Formula  Space group  Theory  Remark  Energy at which direct absorption first reaches 1 per micrometre [eV]  Theoretical E_onset − Eg [eV]  Energy at which direct absorption first reaches 10 per micrometre [eV]  α_direct at λ = 589 nm [per μm]  η_max of an ideal 0.5 μm thick solar cell (direct transitions only) [%]
CrErHO₅  P2₁/c  r²SCAN shifted to the HSE06 gap  4f levels left out  4.00  0.14  4.10  0.00  0.0